Calculated properties

compound	space group	theory	result
Bi₂O₂S (bismuth oxysulphide)	Pnnm	r²SCAN	volume of the unit cell (Z = 2) 180.5 Å³
DyGaO₃ (dysprosium orthogallate)	R3m	r²SCAN	conventional cell volume (hexagonal axes) 186.2 Å³; number of atoms in the cell 15; volume per atom 12.41 Å³